DFT results

PBEsol0 gives CuInAl3GaO8 (space group R3m) a cell volume (hexagonal axes, 42 atoms) of 415.5 Å³ and a volume per atom of 9.892 Å³. optPBE-vdW predicts that BaAuGaGe2 (space group I-4m2, No. 119) has a cell volume (Z = 2) of 238.2 Å³. r²SCAN+rVV10 gives Na2MgAl10O17 (space group R3m, No. 160) a cell volume (hexagonal axes) of 916.2 Å³ and a number of atoms in the cell of 90. DFT (PBEsol) gives BaPbTiSnO6 (space group P42/mmc, No. 131) a cell volume of 263.9 Å³, a number of formula units Z of 2 and a volume per atom of 13.20 Å³. DFT-LDA predicts that SrCaHf2O6 (space group Imm2, No. 44) has a cell volume of 254.5 Å³ and a number of formula units Z of 2. DFT (PBEsol) predicts that TaNb2AsSb2 (space group Imm2, No. 44) has a cell volume (24 atoms) of 469.8 Å³. DFT (PBEsol) gives lanthanum orthotantalate (space group P-4m2, No. 115) a cell volume of 74.06 Å³ and a number of formula units Z of 1. r2SCAN meta-GGA gives Mg2HgS3 (space group Cmc21, No. 36) a cell volume (Z = 4) of 569.0 Å³ and a volume per atom of 23.71 Å³. r²SCAN+D3(BJ)-ATM gives Ta3NbMo3Pt (space group Pmmm, No. 47) a cell volume (8 atoms) of 132.2 Å³. HSE06 hybrid DFT gives Ag3PSe4 (space group Pmn21, No. 31) a cell volume of 404.8 Å³ and a number of formula units Z of 2. optB88-vdW gives La2InScO6 (space group R3, No. 146) a cell volume (hexagonal axes) of 423.4 Å³, a number of formula units Z of 3 and a volume per atom of 14.11 Å³. DFT (PBEsol) gives hexagonal diamond elemental silicon (space group P63/mmc, No. 194) a cell volume of 80.07 Å³ and a number of atoms in the cell of 4. r²SCANh predicts that PrFeO4 (space group P21/c, No. 14) has a cell volume of 277.7 Å³ and a number of atoms in the cell of 24. SCAN predicts that w-boron nitride (space group P63mc, No. 186) has a cell volume of 23.52 Å³ and a number of formula units Z of 2. r²SCAN+rVV10 gives La2V5Sb3 (space group Amm2, No. 38) a cell volume of 917.2 Å³, a number of atoms in the cell of 40 and a volume per atom of 22.93 Å³. PET-MAD-S 1.6 (machine-learned potential) predicts that BaCu2SiSe2Te2 (space group C2, No. 5) has a cell volume (Z = 2) of 438.4 Å³ and a volume per atom of 27.40 Å³. DFT (PBEsol) gives CaCuIn2 (space group Cmcm, No. 63) a cell volume (16 atoms) of 344.2 Å³ and a volume per atom of 21.51 Å³. r2SCAN meta-GGA gives Ta2GaC (space group R3m, No. 160) a cell volume (hexagonal axes, 12 atoms) of 170.1 Å³. vdW-DF-cx gives HfZrSe3S3 (space group Pm, No. 6) a cell volume of 172.6 Å³ and a number of formula units Z of 1. MACE-MPA-0 (machine-learned potential) predicts that AlNbO4 (space group P21/c) has a cell volume of 115.9 Å³ and a number of atoms in the cell of 12. DFT (PBEsol) gives BaW2Se6 (space group C2/m, No. 12) a cell volume (Z = 2) of 495.1 Å³. r2SCAN meta-GGA gives Hf2ZrN4 (space group Pnma) a cell volume of 342.4 Å³ and a number of formula units Z of 4. r²SCAN+rVV10 gives Pd2AuBi (space group P4/mmm, No. 123) a cell volume (4 atoms) of 72.16 Å³. r2SCAN meta-GGA gives Li2Zn2(CO3)3 (space group R32, No. 155) a cell volume (hexagonal axes) of 455.0 Å³ and a number of formula units Z of 3. DFT (PBE) gives In3B2N5 (space group R3m, No. 160) a cell volume (hexagonal axes, 30 atoms) of 357.5 Å³. BEEF-vdW gives CdHg2S2Se (space group R3m, No. 160) a cell volume (hexagonal axes) of 518.2 Å³ and a number of formula units Z of 3. r2SCAN meta-GGA gives FeOsIn6 (space group Pmn21, No. 31) a cell volume (16 atoms) of 349.5 Å³. HSE06+D3 gives YLuCl2Br4 (space group C2) a cell volume of 559.4 Å³ and a number of formula units Z of 2. r2SCAN meta-GGA gives Cu9Sn8 (space group Fmm2, No. 42) a cell volume (68 atoms) of 1229 Å³. PET-OMat-S (machine-learned potential) predicts that Sc5AgS8 (space group F-43m, No. 216) has a cell volume of 1248 Å³ and a number of formula units Z of 4. r²SCANh predicts that Hf2SnO6 (space group Pbcn, No. 60) has a cell volume of 434.5 Å³ and a number of formula units Z of 4. r2SCAN meta-GGA gives Ta4NiRuC (space group F-43m, No. 216) a cell volume of 1623 Å³ and a number of atoms in the cell of 112.